Simulation summary

We ran DFT (r2SCAN) on BiGaO<sub>3</sub> in P4mm and found that its theoretical electronic band gap E<sub>g</sub> in the nonpolar reference state is 1.81 eV.
When Li2VO(SO4)2 in I4cm is calculated with r²SCAN+U, the theoretical electronic band gap E<sub>g</sub> in the nonpolar reference state is 1.66 eV.